Simulation summary

[r2SCAN] Zr–Ni metallic glass (76 at.% Zr and 24 at.% Ni) (remark: a learned potential made the glass; this method failed its lab check): κ_total(600 K) = 10.4 W m⁻¹ K⁻¹